DFT results

With r2SCAN with independent particles and G0W0's gap, at 157 nm, we obtain for MgGaF5 in C2221 (gap: G0W0, wavelength: 157, thickness: 500) a real part of the refractive index at 157 nm (provided the direct gap exceeds the photon energy) of 1.45 and a birefringence Δn at 157 nm for a photon energy below the direct gap of 0.008.